Simulation summary

## CuAl(001)/Sr3Sn2O7(100) interface
r2SCAN+rVV10 results
remark: this method failed a lab check: work of separation
separation work: 1.29 J/m^2

## cubic ZnS(110)/NiSi3P4(102) interface
r2SCAN+rVV10 results
separation work: 1.38 J/m^2
smallest cross-interface atomic separation: 2.22 angstrom
interface dipole Δ: -0.80 eV